Simulation summary

[PBEsol] Zr₃N₂ [R-3m], 4.5 GPa (remark: without LO-TO splitting): highest zone-center phonon frequency = 511 cm-1
[rev-vdW-DF2] TaB [Cmcm], +4.5% shear, axes [100] and [010] (remark: without LO-TO splitting): highest zone-center phonon frequency = 589 cm-1